formula	space group	theory	result
Lu2ZrRh	#123	HSE06 hybrid DFT	unit cell volume (Z = 1) 90.42 Å³
GaGeSbTe4	#119	PET-OMAD-S (machine-learned potential)	unit cell volume (Z = 2) 395.2 Å³
L12 ScRh3	-	DFT (PBEsol)	unit cell volume 58.00 Å³; number of atoms in the cell 4
Hg2SnGeP4	I-4	DFT (PBEsol)	unit cell volume 376.7 Å³; number of atoms in the cell 16